First-principles data

When Pb4Sn3S6Se (Cm) is calculated with DFT-PBEsol, the unit-cell volume (Z = 2) is 705.9 Å³. When AgNO₃ (silver(I) nitrate) (R3c) is calculated with DFT-r2SCAN, the volume of the unit cell (hexagonal axes) is 377.1 Å³ and the number of formula units Z is 6. We ran r2SCAN+rVV10 on NbNiTe₅ (Cmcm) and found that its volume of the unit cell is 745.4 Å³, its number of formula units Z is 4 and its volume per atom is 26.62 Å³. When Ga₅AlN₄P₂ (Cm) is calculated with MS2, the volume of the conventional unit cell is 328.0 Å³ and the number of formula units Z is 2. We ran DFT-PBEsol on CSiO4 (P-3m1) and found that its unit cell volume (12 atoms) is 164.5 Å³. When InGaBiBr (P63mc) is calculated with PBE+D3(BJ), the cell volume (8 atoms) is 265.8 Å³. When alpha-samarium(III) sulfide is calculated with DFT-r2SCAN, the unit-cell volume (20 atoms) is 458.2 Å³ and the volume per atom is 22.91 Å³. We ran DFT-r2SCAN on Rb₆Na₂Au₄BiSb₃ (Cm) and found that its volume of the unit cell is 1134 Å³, its number of formula units Z is 2 and its volume per atom is 35.45 Å³. We ran DFT-r2SCAN on Y₃Rh₂Au₃ (P6̄2m) and found that its unit-cell volume is 165.3 Å³ and its number of formula units Z is 1. We ran rigid-ion Morse (force field) on Sn₄Si₃GeO₁₆ (Immm) and found that its conventional cell volume is 490.7 Å³ and its number of formula units Z is 2. We ran DFT-r2SCAN on Ti5W3In2 (P4/mmm) and found that its conventional cell volume (10 atoms) is 173.6 Å³. When PdSnS (Pmn2₁) is calculated with r2SCAN+rVV10, the volume of the conventional unit cell is 119.3 Å³ and the number of formula units Z is 2. When Pr₅C₂Br₉ (P2₁/c) is calculated with r2SCAN+rVV10, the unit-cell volume (Z = 4) is 1916 Å³ and the volume per atom is 29.94 Å³. When Fe₃Pd₁₃ (Amm2) is calculated with DFT-r2SCAN, the conventional cell volume is 466.6 Å³ and the number of formula units Z is 2. We ran DFT-PBEsol on SnSiGeC3 (Cm) and found that its conventional cell volume is 457.3 Å³ and its number of formula units Z is 6. When Cd₃B₂Si₃C₂ (P6̄m2) is calculated with DFT-PBE, the cell volume V (10 atoms) is 148.2 Å³ and the volume per atom is 14.82 Å³.